[DFT-r2SCAN] triclinic NaZnAsO4·2H2O [#2]: cell volume per atom = 10.4 Å3/atom
[SevenNet-0 (machine-learned potential)] monoclinic CdAu2GeS3Se [#8]: lowest zone-centre optic mode frequency (negative when imaginary) = 26.52 cm^-1
[r²SCANh] rhombohedral ScAgS2 [#160]: electronic dielectric constant = 6.81, lowest zone-center optical phonon frequency = 36 cm^-1, frequency of the highest optical mode at the Γ point (LO–TO splitting included) = 407 cm^-1
[DFT-r2SCAN] TaRuSi [Pnma]: EFG tensor eigenvalue Vzz for Ta = 9.97 ×10²¹ V/m², quadrupole asymmetry parameter for tantalum = 0.76, Ta quadrupolar coupling constant CQ (absolute value) = 764 MHz, highest NQR transition frequency for Ta = 154 MHz, EFG tensor eigenvalue Vzz for Ru = 1.59 ×10²¹ V/m², quadrupole asymmetry parameter for ruthenium = 0.28
[DFT (LDA)] trigonal Sn3S3Se2Te [#156], (0001)-plane biaxial strain: +1.6%, cell clamped out of plane (remark: doubtful: the average over energy may be far from the value at the Fermi level itself, and can even change the other way): density of electronic states g(E) within roughly 0.2 eV on either side of the Fermi level = 0.152 states/eV per atom
[DFT-PBEsol] tetragonal yttrium nickel borocarbide [#139]: E_f = -0.56 eV per atom
[HSE06 + SOC] trigonal SrCl2·6H2O [#150], hole carriers: S at carrier concentration 1e+18 cm⁻³ and T = 600 K = 764 μV K⁻¹, S at carrier concentration 1e+19 cm⁻³ and T = 600 K = 565 μV K⁻¹, S at carrier concentration 1e+20 cm⁻³ and T = 600 K = 367 μV K⁻¹, S at carrier concentration 1e+21 cm⁻³ and T = 600 K = 171 μV K⁻¹
[HSE12s+SOC] hexagonal Al2MgB6 [#191]: density of electronic states g(E) within roughly 0.2 eV on either side of the Fermi level = 0.077 states/eV per atom
[DFT-r2SCAN] HfSi2 on AlP(001): specific interfacial energy = 0.44 J/m²
[r²SCAN+rVV10] monoclinic PaLiCl6 [#12]: Nv at 300 K = 2.7e+20 cm^-3, energy separation between the two highest valence bands = 0.07 eV
[Boltzmann equation in PET-MAD, on a structure that the potential relaxed and DFT didn't] Ba4Al6O13 [I-43m], temperature: 300: mean lattice thermal conductivity κL at 300 K (BTE, machine learning potential) = 1.49 W/m-K, largest eigenvalue of the κl tensor at 300 K (MLIP + BTE) = 1.49 W/m-K, MLIP-BTE phonon thermal conductivity at 300 K, minimised over all directions = 1.49 W/m-K, max/min LTC anisotropy at 300 K (MLIP-BTE) = 1.00, directionally averaged lattice thermal conductivity κL of the isotopically pure crystal at 300 K from the phonon BTE with an ML potential = 1.50 W/m-K, average phonon linewidth as a percentage of frequency at 300 K from a BTE calculation with a machine learning potential (MLP) = 5.01 %
[r²SCAN shifted to the HSE06 gap + SOC] cubic HgRb2Po [#225]: refractive index in the long-wavelength limit = 2.73, electronic dielectric constant = 7.48, index of refraction at 589 nm = 3.65, direct absorption edge (α = 1 μm⁻¹) = 1.66 eV, calculated blueshift of the absorption onset from the bandgap = 0.00 eV, direct absorption edge (α = 10 μm⁻¹) = 1.84 eV
[DFT-r2SCAN] Mg3In2 [R-3m]: EFG tensor eigenvalue Vzz for In = -12.7 ×10²¹ V/m², quadrupole asymmetry parameter for indium = 0.00, In quadrupolar coupling constant CQ (absolute value) = 236 MHz, highest NQR transition frequency for In = 39.4 MHz
[r²SCAN+U] orthorhombic BaCu2(PO4)2·H2O [#19]: number of 3p electrons per phosphorus atom in filled states = 1.1, occupied P 3p band centre relative to the VBM = -5.06 eV, number of 2p electrons per oxygen atom in filled states = 5.1, occupied O 2p band centre relative to the VBM = -3.06 eV
[DFT-r2SCAN] tetragonal Au2CaSi2(001) surface [#139], half a layer of Au termination above Si: work function φ = 4.41 eV
[DFT-r2SCAN] rhombohedral Ti8CN4 [#166]: E_f = -1.46 eV per atom